DFT results

At the r²SCAN+rVV10 level, trigonal Br9Fr3Sn2 (P-3m1) shows a 5s orbital population per Sn atom (occupied states) of 1.5, a barycentre of the filled part of the Sn 5s band referenced to the Fermi energy of -6.86 eV, a 5p orbital population per Sn atom (occupied states) of 1.8, a 4p orbital population per Br atom (occupied states) of 5.4 and a barycentre of the filled part of the Br 4p band referenced to the Fermi energy of -2.97 eV.